We ran r2SCAN meta-GGA on Nb5Ag (space group Cmmm) and found that its average volume per atom is 17.8 Å³ per atom.
When Zn6Ga12Sn (space group R-3m) is calculated with r2SCAN meta-GGA, the 5s orbital population per Sn atom (occupied states) is 1.3, the occupied Sn 5s band center relative to the Fermi level is -7.23 eV, the 5p orbital population per Sn atom (occupied states) is 2.5 and the occupied Sn 5p band center relative to the Fermi level is -3.15 eV.
We ran DFT-LDA on GaAl3P2Bi2 (space group R3m) (remark: without LO-TO splitting) and found that its ω_max(Γ) is 426 cm⁻¹.
When V6PdSi (space group Pm-3) is calculated with r2SCAN meta-GGA, the main component Vzz of the EFG tensor at V is -1.70 ×10²¹ V/m², the (Vxx − Vyy)/Vzz at the V site is 0.92, the V NQCC (absolute value) is 2.14 MHz, the frequency of the uppermost V NQR line is 0.417 MHz, the main component Vzz of the EFG tensor at Pd is 0.00 ×10²¹ V/m² and the main component Vzz of the EFG tensor at Si is 0.00 ×10²¹ V/m².